La2HfO5 [Pnma, no. 62] by r²SCAN → Fröhlich coupling constant α for electrons 2.16, electron polaron binding energy Ep 140 meV, electron effective mass including polaronic renormalisation 0.90 m_0, mean LO phonon frequency ωLO 63 meV
Sr2B2O5 [P21/c] by r²SCAN → Fröhlich coupling constant α for electrons 2.71, electron polaron binding energy Ep 155 meV, electron effective mass including polaronic renormalisation 0.87 m_0, mean LO phonon frequency ωLO 55 meV
hexagonal Li3Sb [P63/mmc] by r²SCAN → Fröhlich coupling constant α for electrons 0.559, electron polaron binding energy Ep 20 meV, electron effective mass including polaronic renormalisation 0.33 m_0, Fröhlich polaron coupling constant for holes 0.892, stabilisation energy of the hole polaron 32 meV, hole effective mass including the polaron correction 1.0 m_0
Na2S4O6·2H2O [C2, no. 5] by r²SCAN → Fröhlich coupling constant α for electrons 6.37, mean LO phonon frequency ωLO 47 meV
Rb2Pd3S4 [Fmmm, no. 69] by r²SCAN → Fröhlich coupling constant α for electrons 2.34, electron polaron binding energy Ep 31 meV, electron effective mass including polaronic renormalisation 1.6 m_0, Fröhlich polaron coupling constant for holes 2.88, stabilisation energy of the hole polaron 38 meV, hole effective mass including the polaron correction 3.2 m_0
Ca7GeN6 [Pbcn, no. 60] by r²SCAN → Fröhlich coupling constant α for electrons 1.23, electron polaron binding energy Ep 70 meV, electron effective mass including polaronic renormalisation 0.46 m_0, mean LO phonon frequency ωLO 56 meV
Ca2BN2Cl [Pnma, no. 62] by r²SCAN → Fröhlich coupling constant α for electrons 1.86, electron polaron binding energy Ep 100 meV, electron effective mass including polaronic renormalisation 0.65 m_0, mean LO phonon frequency ωLO 52 meV
BaLa2S4 [I-42d, no. 122] by r²SCAN+rVV10 and r²SCAN → Fröhlich coupling constant α for electrons 1.65, electron polaron binding energy Ep 57 meV, electron effective mass including polaronic renormalisation 0.87 m_0, mean LO phonon frequency ωLO 34 meV
SrBiGaO5 [C2/c] by r²SCAN → Fröhlich coupling constant α for electrons 2.04, electron polaron binding energy Ep 85 meV, electron effective mass including polaronic renormalisation 0.56 m_0, mean LO phonon frequency ωLO 41 meV
ScGeNbO6 [P4_2nm, no. 102] by r²SCAN → Fröhlich coupling constant α for electrons 2.73, electron polaron binding energy Ep 246 meV, electron effective mass including polaronic renormalisation 2.7 m_0, Fröhlich polaron coupling constant for holes 2.94, stabilisation energy of the hole polaron 267 meV, hole effective mass including the polaron correction 3.6 m_0
ZnIn2Te3Se [P1, no. 1] by r²SCAN+rVV10 and r²SCAN → Fröhlich coupling constant α for electrons 0.304, electron polaron binding energy Ep 6.6 meV, electron effective mass including polaronic renormalisation 0.14 m_0, Fröhlich polaron coupling constant for holes 0.560, stabilisation energy of the hole polaron 12 meV, mean LO phonon frequency ωLO 22 meV
Mg6SiO8 [Fm-3m] by r²SCAN → Fröhlich coupling constant α for electrons 1.74, electron polaron binding energy Ep 165 meV, electron effective mass including polaronic renormalisation 0.55 m_0, Fröhlich polaron coupling constant for holes 6.80, mean LO phonon frequency ωLO 93 meV
BaSr2Y6O12 [P-6, no. 174] by r²SCAN → Fröhlich coupling constant α for electrons 3.58, electron polaron binding energy Ep 215 meV, mean LO phonon frequency ωLO 58 meV
cuprite Cu2O by r²SCAN → Fröhlich coupling constant α for electrons 0.178, electron polaron binding energy Ep 10 meV, electron effective mass including polaronic renormalisation 0.97 m_0, Fröhlich polaron coupling constant for holes 0.195, stabilisation energy of the hole polaron 11 meV, hole effective mass including the polaron correction 1.6 m_0
dolomite-type SrSn(BO3)2 [R-3] by r²SCAN → Fröhlich coupling constant α for electrons 3.00, electron polaron binding energy Ep 173 meV, electron effective mass including polaronic renormalisation 1.2 m_0, Fröhlich polaron coupling constant for holes 7.12, mean LO phonon frequency ωLO 56 meV
SrNiTeO6 [P312] by r²SCAN+U → Fröhlich coupling constant α for electrons 3.33, electron polaron binding energy Ep 164 meV, electron effective mass including polaronic renormalisation 5.1 m_0, Fröhlich polaron coupling constant for holes 4.49, stabilisation energy of the hole polaron 230 meV, hole effective mass including the polaron correction 17 m_0
Ba2ZnGe2O7 [P-42_1m, no. 113] by r²SCAN → Fröhlich coupling constant α for electrons 2.29, electron polaron binding energy Ep 113 meV, electron effective mass including polaronic renormalisation 0.62 m_0, Fröhlich polaron coupling constant for holes 6.83, mean LO phonon frequency ωLO 48 meV
MgInAlO4 [P4_122, no. 91] by r²SCAN → Fröhlich coupling constant α for electrons 1.35, electron polaron binding energy Ep 110 meV, electron effective mass including polaronic renormalisation 0.41 m_0, Fröhlich polaron coupling constant for holes 5.34, stabilisation energy of the hole polaron 461 meV, mean LO phonon frequency ωLO 80 meV
Ba3Zr2S7 [I4/mmm, no. 139] by r²SCAN+rVV10 and r²SCAN → Fröhlich coupling constant α for electrons 1.51, electron polaron binding energy Ep 53 meV, electron effective mass including polaronic renormalisation 0.46 m_0, Fröhlich polaron coupling constant for holes 2.37, stabilisation energy of the hole polaron 84 meV, hole effective mass including the polaron correction 1.4 m_0
YScO3 [Ibca] by r²SCAN → Fröhlich coupling constant α for electrons 2.37, electron polaron binding energy Ep 187 meV, mean LO phonon frequency ωLO 76 meV
YAg(CO3)2 [C2/c, no. 15] by r²SCAN → Fröhlich coupling constant α for electrons 3.27, electron polaron binding energy Ep 174 meV, electron effective mass including polaronic renormalisation 1.7 m_0, Fröhlich polaron coupling constant for holes 13.6, mean LO phonon frequency ωLO 51 meV
CaAgInF6 [P42nm] by r²SCAN → Fröhlich coupling constant α for electrons 3.96, electron polaron binding energy Ep 172 meV, electron effective mass including polaronic renormalisation 1.4 m_0, mean LO phonon frequency ωLO 41 meV
SrZn(SO4)2 [R-3] by r²SCAN → Fröhlich coupling constant α for electrons 3.28, electron polaron binding energy Ep 159 meV, electron effective mass including polaronic renormalisation 1.1 m_0, mean LO phonon frequency ωLO 46 meV
Y3GaO6 [Cmc2_1, no. 36] by r²SCAN → Fröhlich coupling constant α for electrons 1.85, electron polaron binding energy Ep 131 meV, electron effective mass including polaronic renormalisation 0.69 m_0, Fröhlich polaron coupling constant for holes 4.78, stabilisation energy of the hole polaron 354 meV, mean LO phonon frequency ωLO 69 meV
Ba2MgSb2 [Ibam, no. 72] by r²SCAN+rVV10 and r²SCAN → Fröhlich coupling constant α for electrons 1.10, electron polaron binding energy Ep 19 meV, electron effective mass including polaronic renormalisation 0.48 m_0, Fröhlich polaron coupling constant for holes 1.05, stabilisation energy of the hole polaron 18 meV, hole effective mass including the polaron correction 0.46 m_0
BaSnN2 [I-42d, no. 122] by r²SCAN → Fröhlich coupling constant α for electrons 1.05, electron polaron binding energy Ep 50 meV, electron effective mass including polaronic renormalisation 0.39 m_0, Fröhlich polaron coupling constant for holes 2.33, stabilisation energy of the hole polaron 113 meV, hole effective mass including the polaron correction 2.5 m_0
ordered In0.5Al0.5P [I-42d, no. 122] by r²SCAN → Fröhlich coupling constant α for electrons 0.316, electron polaron binding energy Ep 15 meV, electron effective mass including polaronic renormalisation 0.38 m_0, Fröhlich polaron coupling constant for holes 0.404, stabilisation energy of the hole polaron 19 meV, mean LO phonon frequency ωLO 46 meV
AgInGeSe4 [I-4, no. 82] by r²SCAN+rVV10 and r²SCAN → Fröhlich coupling constant α for electrons 0.487, electron polaron binding energy Ep 9.9 meV, electron effective mass including polaronic renormalisation 0.20 m_0, Fröhlich polaron coupling constant for holes 0.899, stabilisation energy of the hole polaron 18 meV, hole effective mass including the polaron correction 0.85 m_0
Y3ScO6 [R-3, no. 148] by r²SCAN → Fröhlich coupling constant α for electrons 1.93, electron polaron binding energy Ep 152 meV, electron effective mass including polaronic renormalisation 0.90 m_0, mean LO phonon frequency ωLO 77 meV
ZnSb2O6 [P4_2/mnm, no. 136] by r²SCAN → Fröhlich coupling constant α for electrons 1.08, electron polaron binding energy Ep 77 meV, electron effective mass including polaronic renormalisation 0.30 m_0, mean LO phonon frequency ωLO 70 meV
rhombohedral B4C by r²SCAN → Fröhlich coupling constant α for electrons 0.148, electron polaron binding energy Ep 18 meV, Fröhlich polaron coupling constant for holes 0.135, stabilisation energy of the hole polaron 16 meV
MgScGaS4 [Pnma, no. 62] by r²SCAN → Fröhlich coupling constant α for electrons 1.92, electron polaron binding energy Ep 90 meV, electron effective mass including polaronic renormalisation 2.0 m_0, Fröhlich polaron coupling constant for holes 1.64, stabilisation energy of the hole polaron 77 meV, hole effective mass including the polaron correction 1.4 m_0